Computed values

At the rev-vdW-DF2 level, Tl2O (space group R-3m) shows a volume of the conventional unit cell (hexagonal axes) of 419.8 Å³ and a number of formula units Z of 6.
According to SevenNet-0 (machine-learned potential), TiCoNi2 (space group P4/mmm) has a volume of the conventional unit cell (Z = 1) of 46.81 Å³.
According to r2SCAN, Rb2CuVO4 (space group P-4) has a volume of the conventional unit cell of 601.0 Å³ and a number of atoms in the cell of 32.
At the LDA level, Fr2KLuI6 (space group Fm-3m) shows a volume of the conventional unit cell (40 atoms) of 1792 Å³.
At the PET-OMat-S (machine-learned potential) level, O3-NaRhO2 (space group R-3m) shows a volume of the conventional unit cell (hexagonal axes) of 133.5 Å³ and a number of formula units Z of 3.
According to HSE06, CoPt3 (space group R-3m) has a volume of the conventional unit cell (hexagonal axes, 12 atoms) of 175.8 Å³.
According to AM05, GeBiSbTe4 (space group I-4m2) has a volume of the conventional unit cell of 443.2 Å³ and a number of formula units Z of 2.
At the r2SCAN level, Zn2TeO5 (space group C2/c) shows a volume of the conventional unit cell of 357.4 Å³ and a number of atoms in the cell of 32.
According to EAM (force field), C14 zirconium dialuminide has a volume of the conventional unit cell (Z = 4) of 222.9 Å³ and a volume per atom of 18.58 Å³.
At the PW91 level, WRu (space group P4/mmm) shows a volume of the conventional unit cell of 29.93 Å³, a number of atoms in the cell of 2 and a volume per atom of 14.97 Å³.
At the MACE-MPA-0 (machine-learned potential) level, Mg5SSeTe3 (space group R3m) shows a volume of the conventional unit cell (hexagonal axes) of 916.9 Å³ and a number of formula units Z of 3.
According to LDA, SrLa (space group P4/nmm) has a volume of the conventional unit cell (4 atoms) of 158.8 Å³.
According to SevenNet-l3i5 (machine-learned potential), Sc2GaN3 (space group P3m1) has a volume of the conventional unit cell of 164.2 Å³, a number of formula units Z of 2 and a volume per atom of 13.68 Å³.
According to rev-vdW-DF2, ZrMo2S8 (space group C2/m) has a volume of the conventional unit cell of 492.2 Å³, a number of atoms in the cell of 22 and a volume per atom of 22.37 Å³.
At the PBEsol level, greenockite (cadmium(II) sulfide) shows a volume of the conventional unit cell (Z = 2) of 99.30 Å³.
At the r2SCAN level, In2BiSe (space group R-3m) shows a volume of the conventional unit cell (hexagonal axes, 12 atoms) of 334.7 Å³.
At the PBE level, ordered Zr0.5Ti1.5S3O (space group Amm2) shows a volume of the conventional unit cell (24 atoms) of 435.6 Å³.
At the PBE level, Zn4SnGeSi2N8 (space group P1) shows a volume of the conventional unit cell (16 atoms) of 186.2 Å³.
According to r2SCAN, V2C (divanadium carbide) (space group P-3m1) has a volume of the conventional unit cell of 32.28 Å³ and a number of atoms in the cell of 3.
According to r2SCAN+U, NiNb2O6 (nickel niobate) (space group C2/m) has a volume of the conventional unit cell of 407.5 Å³ and a number of atoms in the cell of 36.
According to HSE06, Zr2TiNi (space group P4/mmm) has a volume of the conventional unit cell of 72.35 Å³ and a number of atoms in the cell of 4.
At the GFN1-xTB (tight binding) level, InGa4As5 (space group Imm2) shows a volume of the conventional unit cell of 483.6 Å³ and a number of formula units Z of 2.
According to r2SCAN+rVV10, Sn(NH3)2F4 (space group P21/c) has a volume of the conventional unit cell (26 atoms) of 234.8 Å³ and a volume per atom of 9.030 Å³.
According to r2SCAN+D3(BJ), LiBeBi (space group P63mc) has a volume of the conventional unit cell (Z = 2) of 107.7 Å³.